Computed values

According to DFT-PBE, Ca₄S₃O in Pm3̄m, cubic (remark: doubtful: the cell and its end members may not have kept one structure) has a ΔH_mix relative to CaS (Fm3̄m) and CaO (Fm3̄m) of 170.2 meV/atom.